Computed values

Task: estimate the r²SCAN result for LT-PtTiGe.
Answer: net magnetic moment 0.00 μB/formula unit

Task: estimate the HSE06 result for Y3IrO6 [R-3].
Answer: net magnetic moment 0.00 μB/formula unit

Task: estimate the r²SCAN+rVV10 result for Ir2SnTeS2 [P2_1, #4].
Answer: net magnetic moment 0.00 μB/formula unit

Task: estimate the r²SCAN result for Be6B2Se9 [P31m, #157].
Answer: net magnetic moment 0.00 μB/formula unit

Q: What does GAM give for the Mn-Fe-Pt-Pd compound MnFe2PtPd2 [P2/m, #10] (remark: not the ground state)?
A: The net magnetic moment is 11.21 μB/formula unit.

Task: estimate the r²SCAN result for La8Pt [Fm-3m].
Answer: net magnetic moment 2.04 μB/formula unit

Q: What does HSE06+D3 give for chromium tungsten molybdenum sulfide (CrWMo2S8) [Cmcm, #63]?
A: The net magnetic moment is 0.00 μB/formula unit.

Task: estimate the r²SCAN result for LaI3O9 [Cc, #9].
Answer: net magnetic moment 0.00 μB/formula unit

Q: What does r²SCAN give for silver sulfide (Ag2S) [Cmcm, #63]?
A: The net magnetic moment is 0.00 μB/formula unit.

Q: What does PBEsol+SOC give for DyCo3B2 [P6/mmm] (remark: other calculations of this phase find no net moment)?
A: The net magnetic moment is 5.12 μB/formula unit.

Q: What does HSE06 give for Mn2Se3 [R-3c]?
A: The net magnetic moment is 0.01 μB/formula unit.

Q: What does r²SCAN0 give for palladium platinum tin fluoride (Pd8Pt7SnF48) [R-3, #148] (remark: the magnetic order is undecided)?
A: The net magnetic moment is 16.0 μB/formula unit.

Q: What does r²SCAN give for GeB2O5 [P3_221, #154]?
A: The net magnetic moment is 0.00 μB/formula unit.

Task: estimate the r²SCAN+U+rVV10 result for manganese bromide (MnBr2) [R-3m, #166].
Answer: net magnetic moment 0.00 μB/formula unit

Q: What does r²SCAN+rVV10 give for thallium telluride (TlTe2) [I4/mmm, #139]?
A: The net magnetic moment is 0.00 μB/formula unit.

Q: What does r²SCAN give for ZrCo3As2 [C2/m]?
A: The net magnetic moment is 0.86 μB/formula unit.

Task: estimate the r²SCAN result for the Ho-Ga compound HoGa3 [R-3m, #166] (remark: 4f moments left out).
Answer: net magnetic moment 0.00 μB/formula unit

Q: What does r²SCAN give for NbCoC [P4/mmm] (remark: the magnetic order is undecided)?
A: The net magnetic moment is 1.5 μB/formula unit.

Task: estimate the GGA-PBEsol result for cerium iron ruthenium silicide (Ce2FeRuSi2) [P-4m2, #115].
Answer: net magnetic moment 0.41 μB/formula unit

Q: What does r²SCAN give for the Ir-Sn compound IrSn2 [Fm-3m, #225]?
A: The net magnetic moment is 0.00 μB/formula unit.

Q: What does r²SCAN give for the Ca-Au-Bi compound CaAu6Bi2 [P3m1, #156]?
A: The net magnetic moment is 0.00 μB/formula unit.

Task: estimate the GGA-PBEsol result for the Rh-Co-Ni-Al compound Rh2CoNiAl4 [P4/mmm, #123].
Answer: net magnetic moment 0.18 μB/formula unit

Task: estimate the r²SCAN+U+rVV10 result for Tl3MnCl5 [I4/mcm].
Answer: net magnetic moment 0.00 μB/formula unit

Task: estimate the HSE06 result for CoFeCrScO6 [R3, #146] (remark: another spin order may be lower).
Answer: net magnetic moment 8.0 μB/formula unit